Computed values

Task: estimate the DFT-PBEsol result for HfSnO4 (R-3m).
Answer: volume of the unit cell (hexagonal axes, 36 atoms) 390.0 Å³ and volume per atom 10.83 Å³